Crystal, Space group, Functional, Remark, ΔH_mix relative to PbSnSeTe (Pmm2) and PbSnSTe (Pmm2) [meV atom⁻¹]
orthorhombic ordered PbSnSe0.5S0.5Te, No. 25, PET-OMAD-S (machine-learned potential), doubtful: the cell and its end members may not have kept one structure, 5.975